Computed values

crystal & symmetry & system & method & result \\
\hline
AuCu$_2$Ca$_5$ & I4/mcm & - & r2SCAN & interband ε2 (0.5 eV) 60; interband ε2 (0.75 eV) 52; interband ε2 (1 eV) 41; interband ε2 (1.25 eV) 24; interband ε2 (1.5 eV) 16; interband ε2 (2 eV) 8.5 \\
Ni$_2$RhLa$_2$ & Immm & - & HSE06 & computed band gap 0.00 eV \\
AlCd$_3$Ni$_4$ & I4/mmm & at the lattice parameters of Pd$_4$Cd$_3$Al & r2SCAN & elastic constant C33 64.22 GPa; elastic constant C44 35.59 GPa; transverse speed of sound in a polycrystal 1.611 km/s; elastic Debye temperature 212.5 K \\
In$_2$CaF$_8$ & C2/m & - & r2SCAN & lattice thermal conductivity along a at 300 K by the Boltzmann equation in r2SCAN 2.66 W/(m K); lattice thermal conductivity along b at 300 K by the Boltzmann equation in r2SCAN 2.51 W/(m K); lattice thermal conductivity along c at 300 K by the Boltzmann equation in r2SCAN 1.96 W/(m K); free path beyond which half of the heat is carried at 300 K by the Boltzmann equation in r2SCAN 8.6 nm; mean lattice thermal conductivity with one isotope of each element at 300 K by the Boltzmann equation in r2SCAN 2.31 W/(m K); share of the heat-carrying phonons' scattering that is by four-phonon collisions at 300 K by the Boltzmann equation in r2SCAN 24.4 % \\
Ag$_4$ZrMg$_3$ & P4/mmm & - & LDA & formation energy -0.19 eV/atom \\
CuNiCaSi$_2$ & I$\bar{4}$m2 & - & r2SCAN & plasma frequency 5.58 eV; rms Fermi velocity 6.17 ×10⁵ m/s; resistivity times mean free path 10.3 ×10⁻¹⁶ Ω m²; lowest plasma frequency 5.40 eV; highest plasma frequency 5.92 eV; resistivity times mean free path along best axis 9.99 ×10⁻¹⁶ Ω m² \\
AlLaSe$_2$ & Pm & evaluated at temperature T = 300 K & r2SCAN & lattice thermal conductivity 5.8 W/(m K); isotopically pure lattice thermal conductivity 6.1 W/(m K); lattice thermal conductivity in 100 nm grains 4.2 W/(m K); lattice thermal diffusivity 3.7 mm²/s; isochoric heat capacity 1.57 MJ/(m³ K); heat capacity weighted anharmonic linewidth percent of frequency 0.94 \\
Na$_3$K$_2$SiP$_3$ & Pnma & (100)-oriented surface, top layer K, then Na & r²SCAN+rVV10 & outer atoms move out from slab middle (K) -0.37 Å \\